Simulation summary

According to r2SCAN with HSE06 band edges, La vacancy in La4Al2O9 (space group P21/c) (site 4e at 0.17 0.63 0.57, in the growth that favours it most) (remark: further charges may be stable) has a formation energy with Fermi level at valence band top (charge +2) of 2.73 eV, a formation energy with Fermi level at valence band top (charge +1) of 3.93 eV, a formation energy with Fermi level at valence band top (charge 0) of 5.24 eV, a formation energy with Fermi level at valence band top (charge -1) of 7.06 eV and a formation energy with Fermi level at valence band top (charge -2) of 9.04 eV.

According to r2SCAN with HSE06 band edges, a vacant F site (Va_F) in Ag2FO3P (space group C2/c, no. 15) (at the chemical potential limit most favorable to the defect) has a formation energy with Fermi level at valence band top (charge +1) of 0.63 eV, a formation energy with Fermi level at valence band top (charge 0) of 2.17 eV and a formation energy with Fermi level at valence band top (charge -1) of 3.88 eV.